First-principles data

* monoclinic Hf3CaSrO8 in Cm: SevenNet-l3i5 (machine-learned potential) shear modulus (VRH average) 48.90 GPa, E_VRH 128.0 GPa, highest phonon frequency at q = 0 for the cell used in the calculation 632.1 1/cm, mixing energy relative to Ca2Hf3O8 and Sr2Hf3O8 in the C2/m structure 4.053 meV/atom, ν_VRH 0.309, polycrystalline longitudinal elastic wave velocity v_l 5.098 km/s
* hexagonal InZr4B2Se in P-6m2: SevenNet-0 (machine-learned potential) shear modulus (VRH average) 45.32 GPa, E_VRH 119.9 GPa, elastic modulus C11 164.1 GPa, elastic modulus C12 79.33 GPa, elastic modulus C13 85.48 GPa, elastic modulus C33 191.7 GPa
* monoclinic Rh2Au2Ge2Se5S3 in Cm: MACE-MPA-0 (machine-learned potential) shear modulus (VRH average) 25.19 GPa, E_VRH 68.33 GPa, highest phonon frequency at q = 0 for the cell used in the calculation 324.6 1/cm, mixing energy relative to AuRhGeS4 and AuRhGeSe4 in the Imma structure -3.586 meV/atom, ν_VRH 0.356, polycrystalline longitudinal elastic wave velocity v_l 4.018 km/s
* tetragonal InCu2BS4 in I-4: r²SCAN shear modulus (VRH average) 38.82 GPa, E_VRH 102.1 GPa, highest phonon frequency at q = 0 for the cell used in the calculation 584.1 1/cm, mixing energy relative to CuInS2 and CuBS2 in the I-42d structure 26.84 meV/atom, ν_VRH 0.315, polycrystalline longitudinal elastic wave velocity v_l 5.632 km/s